Ca7Zr8Sb(BO3)16 [P-1], (01-1) surface by r²SCAN => surface energy 0.7 J/m2
potassium silver trifluoride [No. 62], (100)-oriented surface, 12.3 Å thick film by GGA-PBEsol => surface energy 0.2 J/m2